First-principles data

Compound  Space group  Case  Functional  Remark  Result
Sc5Pd2In4  Pbam  -  DFT (r2SCAN)  -  In 5p electron count per atom (filled states) 2.5; occupied In 5p band centre relative to EF -2.51 eV
triclinic C18H18AuN6NaO2S6  P-1  -  r²SCAN+rVV10  -  minimum sodium–oxygen bond distance d_min 2.28 Å; minimum gold–sulfur bond distance d_min 2.32 Å
monoclinic C14H17ClO3S  P2_1  -  r²SCAN+rVV10  -  electron effective mass 22.00 mₑ
P63mc GaN(10-10) on R-3m CuInO2(01-12)  -  -  r²SCAN+rVV10 with HSE06 band edges  -  Ev(GaN) - Ev(CuInO2) -0.706 eV; Ec(GaN) - Ec(CuInO2) 0.806 eV
orthorhombic Sr4Sb2Se  Pbam  -  HSE06 with spin-orbit coupling where it matters, averaged at 300 K, over all directions  -  average hole effective mass (HSE06) 0.65 mₑ
orthorhombic CaLaIn4  Imm2  -2% strain applied along the [100] axis  PET-MAD-S 1.6 (machine-learned potential)  without LO-TO splitting  top zone-centre optical mode 167 cm^-1
Y3Mg2Au3Sn  Amm2  -  DFT (r2SCAN)  -  mean atomic volume 22.7 Å^3/atom
orthorhombic CaIr5Zn7  Imm2  -  DFT (r2SCAN)  -  DOS at the Fermi level (SOC included) 0.63 per eV per atom; atomization energy per atom with SOC 3.71 eV per atom
rhombohedral Ga2S3 (10-11)  R-3m  -  r²SCAN+rVV10  perhaps lowered by a distortion  surface energy 0.36 J m-2
ZnCdSe2  P4/mmm  -  WC  -  electronic density of states near the Fermi level (within about 0.2 eV) 0.309 states/eV per atom; mean Fermi velocity ⟨vF⟩ 3.809 10⁵ m/s
Si35C42H23 glass (at.%, density 2.383 g/cm³)  -  -  r²SCAN+rVV10  a learned potential made the glass  Cahill–Pohl κ_min at 300 K 1.6 W/(m K); high-temperature minimum thermal conductivity (Cahill model) 2.5 W/(m K); longitudinal elastic wave speed 9.48 km/s; transverse speed of sound 5.91 km/s
trigonal In4NPBi2  P3m1  -  DFT (PBEsol)  -  electronic density of states near the Fermi level (within about 0.2 eV) 0.406 states/eV per atom